Computed values

In8Y3Ca (space group R3m, rhombohedral) by PET-OMAD-S (machine-learned potential) (remark: without LO-TO splitting) → highest zone-center phonon frequency 215 cm-1
PuRb2O4 (space group I4/mmm, tetragonal) by r2SCAN+U → energy above hull 0.0 meV/atom, density 6.10 g/cm³
Mo3NaFr2F12 (space group R-3m, rhombohedral) by r2SCAN+U → nearest neighbours (Mo–F) 2.02 Å, nearest neighbours (Na–F) 2.28 Å, nearest neighbours (Fr–F) 3.16 Å
La2Pt3GeSi4 (space group P-4m2) by r²SCAN → interband ε2 (3 eV) 15, interband ε2 (5 eV) 8.7
Mn6Ni16Si7 (space group Fm-3m) by r²SCAN → reflectance (450 nm) 53 %, reflectance (550 nm) 55 %, reflectance (633 nm) 57 %, reflectance (650 nm) 57 %
Au4La3Ge4 (space group C2/m, monoclinic) by r²SCAN → mean interband ε2 from 800 to 2500 nm 29
Pt2Ir2La3Si4 (space group Immm, orthorhombic) by r²SCAN → mean interband ε2 from 800 to 2500 nm 28
Pnma Cr3C(010) on F-43m SiC(110) by r2SCAN+rVV10 → shortest distance across 1.80 Å, interface dipole -0.14 eV
ordered Sn0.4Ge0.2Si0.4 (space group R-3m, rhombohedral), biaxially strained by -1.6% in the (0001) plane by DFT-LDA → density of states within about 0.2 eV of the Fermi level 0.164 states/eV per atom, energy relative to the unstrained cell 5.191 meV/atom, mean in-plane stress, positive in tension -2.137 GPa
CaAgPO4 (space group Cmcm) by r²SCAN → density 4.49 g/cm³, energy above competing phases 21 meV/atom, cohesive energy 5.20 eV/atom
GaRh2LaSi (space group P4/nmm, tetragonal) by r²SCAN → quadrupole coupling size (Ga) 15.8 MHz, highest NQR line (Ga) 7.91 MHz, field gradient Vzz (Si) -1.84 ×10²¹ V/m², field gradient's asymmetry (Si) 0.00
zirconium chloride (space group P2/c, monoclinic) by rVV10 → formation energy -2.02 eV/atom; vs lab value: formation enthalpy -982 kJ/mol (298 K)
diindium trisulfide (space group Imm2, orthorhombic) by r2SCAN and r2SCAN+rVV10 (remark: signs depend on the cell's orientation) → electrons' part of the Pockels coefficient (r51) 3.34 pm/V, electrons' part of the Pockels coefficient (r13) 3.24 pm/V, electrons' part of the Pockels coefficient (r23) -2.52 pm/V, electrons' part of the Pockels coefficient (r42) -2.63 pm/V, electrons' part of the Pockels coefficient (r33) 1.44 pm/V
Fe5Ni (space group P2/m, monoclinic) by HISS → volume 12.8 Å³/atom
CoK5O2Te (space group P4/mmm, tetragonal) by r2SCAN+rVV10 shifted to the HSE06 gap → refractive index at long wavelengths 1.84, electronic permittivity 3.38, refractive index at 589 nm 2.01, birefringence at long wavelengths 0.068, birefringence at 589 nm 0.235, onset of direct absorption at 1 per μm 2.23 eV
orthorhombic copper germanium selenide by r2SCAN with spin–orbit coupling (remark: The undoped crystal's own electrons and holes change the coefficient by 10 μV/K or more up to 10²¹ per cm³ at 300 K, up to 10²¹ at 600 K and up to 10²¹ at 900 K, and the second set's often at heavier doping and lower temperature too. Those values, of which some even have their sign reversed, hang on the overlap, and on giving electrons and holes the same relaxation time. r2SCAN can close a real gap) → undoped conductivity over relaxation time (300 K) 26 ×10¹⁸ per Ω m s, undoped conductivity over relaxation time (600 K) 30 ×10¹⁸ per Ω m s, undoped conductivity over relaxation time (900 K) 35 ×10¹⁸ per Ω m s
CaMg3Br8 (space group R-3m) by r2SCAN+rVV10 → formation energy -1.84 eV/atom
Zn6AgTi5 (space group Immm, orthorhombic) by r²SCAN → net magnetic moment 0.00 μB/atom
Sr2SnO4 (space group P42/ncm), +0.5% uniaxial strain along [001] by GGA-PBEsol → volume 14.9 Å³/atom
TaFe2Zn (space group Fm-3m) by r²SCAN → states at Fermi level with spin-orbit coupling 1.12 per eV per atom, cohesive energy with spin-orbit coupling 4.48 eV/atom
Mo0.889W0.111Se2 (space group P6_3/mmc, hexagonal), random solid solution by HSE → calculated band gap 1.40 eV
ordered NiSn0.5Ge0.5 (space group Pbcm, orthorhombic) by r²SCAN → states at Fermi level with spin-orbit coupling 0.49 per eV per atom
K2PdF6 (space group P-3m1) by r²SCAN → vibrational free energy (50 K) 47 meV/atom, vibrational free energy (100 K) 44 meV/atom, vibrational free energy (200 K) 28 meV/atom, vibrational free energy (298 K) 3 meV/atom, vibrational free energy (600 K) -112 meV/atom, vibrational free energy (1000 K) -323 meV/atom
CaKRbCl4 (space group I4mm, tetragonal) by r2SCAN with spin–orbit coupling → r2SCAN gap with the coupling 5.60 eV
(100) PrAsSe surface (space group P4/nmm, tetragonal), top layer half a layer of PrAsSe, then PrAsSe by r²SCAN → outer atoms move out from slab middle (Pr) -0.18 Å, outer atoms move out from slab middle (As) -0.31 Å, outer atoms move out from slab middle (Se) 0.22 Å
(011) NbK3S4 surface (space group Pnma, orthorhombic), top layer S, then KS by r2SCAN+rVV10 → outer atoms move out from slab middle (S) -0.14 Å
α-Bi2Pd by PBEsol with spin–orbit coupling → phonon energy below which half of the resistivity at 77 K lies 7.2 meV
MnNiSe3S (space group Cm) by rev-vdW-DF2 → density of states within about 0.4 eV of the Fermi level 0.528 states/eV per atom, spin polarisation near the Fermi level -15.83 %, largest spin moment on one atom 2.627 μB, energy of mixing from MnNiS4 and MnNiSe4 in the C2/m structure -7.743 meV/atom
In6Cu3TlSiTe13 (space group P1, triclinic) by r2SCAN+rVV10 → formation energy -0.32 eV/atom
V2LaB2 (space group I4/mmm, tetragonal) by PET-OMat-S (machine-learned potential) → lowest optical phonon at the zone centre (negative if imaginary) 111.6 cm⁻¹
CaFe2O4-type Dy2BaS4 by r2SCAN+rVV10 → elastic constant (C44) 43.3 GPa, elastic constant (C55) 30.1 GPa, elastic constant (C66) 36.8 GPa
Sc3YS6 (space group P2_1/m, monoclinic) by HSE06 with spin–orbit coupling → undoped conductivity over relaxation time (best conducting, 900 K) 0.00042 ×10¹⁸ per Ω m s, undoped conductivity over relaxation time (second, 900 K) 0.00042 ×10¹⁸ per Ω m s, undoped conductivity over relaxation time (third, 900 K) 0.00017 ×10¹⁸ per Ω m s